Simulation summary

compound  symmetry  system  method  remark  result
ZnO (10-10) with a Rh overlayer  -  -  r²SCAN with HSE06 band edges  this method failed its lab check  φBn 0.40 eV; φBp 2.10 eV
RuIrO4  Cmmm, #65  -  DFT-r2SCAN  -  electronic DOS at the Fermi energy 0.35 per eV per atom
scheelite-type SrMoO4  I41/a  on the r2SCAN structure  DFT-HSE06  -  calculated electronic band gap 5.2 eV
LiCd2InSe4  Cm  -  r²SCAN+rVV10  -  Vzz(Li) 0.069 ×10²¹ V/m²; EFG asymmetry parameter η at the Li site 0.12; Li quadrupolar coupling magnitude 0.067 MHz; position of the highest-frequency peak in the lithium NQR spectrum 0.034 MHz; Vzz(In) -7.39 ×10²¹ V/m²; EFG asymmetry parameter η at the In site 0.09
In2AlBN4  I-4  +2% uniaxial strain along [110]  PET-OMat-S (machine-learned potential)  -  mean atomic volume 12 Å³/atom
La2GeI2  P-3m1  at 300 K  r²SCAN+rVV10  -  median phonon mean free path for heat conduction 34 nm; median speed of heat-carrying phonons 1.6 km/s; median heat-carrier lifetime 18 ps
ErHfZnSi2  P4/nmm, #129  -  DFT-r2SCAN  -  calculated density 8.20 g cm⁻³; energy above the convex hull of competing phases 246 meV atom⁻¹; density of states at the Fermi energy 0.56 per eV per atom
CaPuO2I  P21/m, #11  -  r²SCAN+U  -  energy above the ground-state hull 9 meV atom⁻¹; calculated density 6.32 g cm⁻³
BiNiCrO5  P-1, #2  -  r²SCAN+U  without LO-TO splitting  highest optical phonon frequency at Γ 854 cm^-1
anatase titanium(IV) oxide  I41/amd, #141  point defect Li_Ti, in the growth that favours it most  r²SCAN with HSE06 band edges  -  formation energy with the Fermi level at midgap 2.97 eV
CaSn3O(PO4)3  P21/m  -  DFT-r2SCAN  -  Fermi-level DOS projected onto Ca 3d orbitals (per eV per Ca atom) 0.003; Fermi-level DOS projected onto Sn 5s orbitals (per eV per Sn atom) 0.16; Fermi-level DOS projected onto Sn 5p orbitals (per eV per Sn atom) 0.020; Fermi-level DOS projected onto P 3p orbitals (per eV per P atom) 0.005; Fermi-level DOS projected onto O 2p orbitals (per eV per O atom) 0.025
Sc2(HPO3)3  P63/m  (10-10) surface, ending in H over P, from the bulk band edges  DFT-HSE06  -  VBM depth below vacuum 8.3 eV